Calculations on Mo6NbN4 (space group No. 12) with r²SCAN yield a unit cell volume (Z = 2) of 258.9 Å³.

Calculations on K3P2 (space group No. 15) with r²SCAN+rVV10 yield a volume of the conventional unit cell (20 atoms) of 586.8 Å³.

With LDA, we obtain for CsCl-type AlIr a cell volume V of 26.22 Å³, a number of atoms in the cell of 2 and a volume per atom of 13.11 Å³.

Calculations on SnMg2S4 (space group No. 227) with r²SCAN+rVV10 yield a unit cell volume of 1174 Å³ and a number of formula units Z of 8.